Calculated properties

r2SCAN+rVV10 predicts that RbPa2SbS8 [Cm] has a hole effective mass along the b axis of 0.23 m₀.

r2SCAN predicts that Mn3FeS6(11-23) surface [R-3] (remark: perhaps lowered by a distortion) has a surface energy γ of 0.38 J m-2.

r2SCAN gives FeCo2Pb3 [Pmma] a bulk elastic modulus of 73 GPa.

r2SCAN predicts that Pd2Al [Cmmm] has an average volume per atom of 14.4 Å³ per atom.